{"compound": "B2 RuGa", "method": "optB86b-vdW", "Ru spin moment [Bohr magnetons]": 0.00}